DFT results

Formula; Symmetry; Method; Remark; Magnetic moment [μB per formula unit]
V2SSe3; #25; vdW-DF-C09; another spin order may be lower; 1.77
Ba2RuO6; #164; r2SCAN; -; 0.00
GdCuSb2; #129; r2SCAN; -; 0.00
Zr2Fe2NiSi4; #64; PBE; another spin order may be lower; 1.32
Sr4In2S5; #166; r2SCAN; -; 0.00
MgRh2Sn4; R-3m; PBEsol; -; 0.00
TiFeNiAl; #216; HSE06; "doubtful; other calculations of this phase find no net moment"; 1.0
TiAu2Ga; #123; PBEsol; another spin order may be lower; 0.71
Y3VCo8; #166; r2SCAN; -; 0.00
CsNiBr3 (cesium nickel bromide); #194; r²SCAN+U+rVV10; -; 0.00
Li2Mn3BiO8; #166; r2SCAN; -; 0.00
K2LiVO4; #14; r2SCAN; -; 0.00